First-principles data

With r2SCAN+rVV10, we obtain for orthorhombic Ni2 Y1 Zn1 [Pmma] an average DOS within approximately ±0.2 eV of the Fermi level of 0.674 states/eV per atom.

Calculations on a monoclinic Ca1 Rb2 S4 Zn2(010) slab [C2/m] (film thickness 7.9 Å) with mBEEF (remark: doubtful: it includes the strain energy of another functional's geometry) yield a surface energy σ of 0.6 J/m2.

Calculations on tetragonal Al8 Ir1 Zr2 [P4/mmm] with r²SCAN yield an average volume per atom of 17 Å3/atom.

With r²SCAN, we obtain for rhombohedral Co2 Nb1 Ni1 [R-3m] a main component Vzz of the EFG tensor at Co of 1.36 ×10²¹ V/m², a quadrupole asymmetry parameter for cobalt of 0.65, an unsigned quadrupole coupling constant (QCC) of Co of 13.8 MHz, a highest ν_NQR(Co) of 2.83 MHz, a main component Vzz of the EFG tensor at Ni of 2.53 ×10²¹ V/m² and a quadrupole asymmetry parameter for nickel of 0.68.